Within rigid-ion Morse (force field), K2NiF4-type Ca2SiO4 (I4/mmm) is found to have a unit cell volume of 154.0 Å³ and a number of atoms in the cell of 14.
orthorhombic BaLaLi10 (Pmmm) was studied in DFT (PBE), where its unit cell volume (12 atoms) equals 313.8 Å³.
2H-CuAlO2 was studied in DFT (r2SCAN), where its unit cell volume equals 79.20 Å³, its number of atoms in the cell equals 8 and its volume per atom equals 9.900 Å³.
trigonal In3Ga3Al2As8 (P3m1) was studied in PET-OMat-S (machine-learned potential), where its unit cell volume equals 414.1 Å³ and its number of atoms in the cell equals 16.
Within DFT (r2SCAN), Nb2SiC (P63/mmc) is found to have a unit cell volume of 111.4 Å³ and a number of atoms in the cell of 8.
Within r2SCAN+SOC, monoclinic Li3ClIBr (Cc) is found to have a unit cell volume (24 atoms) of 618.9 Å³.
Within PBE+D3, tetragonal AlInSb2 (P-4m2) is found to have a unit cell volume of 131.1 Å³ and a number of atoms in the cell of 4.
monoclinic GeSnSTe (C2/m) was studied in HISS, where its unit cell volume equals 416.1 Å³, its number of formula units Z equals 4 and its volume per atom equals 26.00 Å³.
trigonal Ti2Re (P-3m1) was studied in DFT (r2SCAN), where its unit cell volume equals 46.80 Å³ and its number of atoms in the cell equals 3.
hexagonal BaAu3Cu2 (P6/mmm) was studied in hybrid DFT (HSE06), where its unit cell volume equals 122.4 Å³ and its number of formula units Z equals 1.
KAg3F4 (Pm-3n) was studied in DFT (r2SCAN), where its unit cell volume (Z = 2) equals 272.8 Å³.
orthorhombic V4Si3Ge (Pmmm) was studied in PET-OMAD-S (machine-learned potential), where its unit cell volume equals 103.4 Å³ and its number of atoms in the cell equals 8.